CdPt3 (Cmmm) by r²SCAN → bulk modulus 215 GPa
C8H7O2RbTe (P21/c) by r2SCAN+rVV10 → electron mass (at 3° from a) 4.0 m_e, electron mass (along b) 8.1 m_e, electron mass (at 3° from the normal to the ab plane) 25 m_e
AlIn3P3As (Amm2), under biaxial strain of +2.4% in the (010) plane by r2SCAN+D3(BJ)-ATM → lowest optical phonon at the zone centre (negative if imaginary) 55.33 cm⁻¹
Ca4PdAu (C2/c) by r²SCAN → absorption of a small sphere in water (400 to 700 nm) 52 μm²/μm³, absorption of a small sphere in water (700 to 1350 nm) 5.8 μm²/μm³
Zn2Ca6Sr (C2/m) by r²SCAN → shear modulus 12.8 GPa, Young's modulus 31.9 GPa, Poisson ratio 0.24, density 2.36 g/cm³, hydrostatic bulk modulus 20.8 GPa, universal anisotropy index 0.29
YPd3Zn2 (P6/mmm) by r²SCAN → formation energy -0.68 eV/atom
TlK2As (P21/m) by r2SCAN+rVV10 → electron density of states mass 0.61 m_e, effective density of conduction states at 300 K 1.2e+19 per cm³, distance to the next conduction band 0.48 eV, hole mass 0.95 m_e, hole density of states mass 3.3 m_e, effective density of valence states at 300 K 1.5e+20 per cm³
CuCsIF (P3m1) by r2SCAN+rVV10 → field gradient Vzz (Cs) 4.86 ×10²¹ V/m², field gradient's asymmetry (Cs) 0.00, quadrupole coupling size (Cs) 0.403 MHz, highest NQR line (Cs) 0.086 MHz, field gradient Vzz (Cu) -4.03 ×10²¹ V/m², field gradient's asymmetry (Cu) 0.00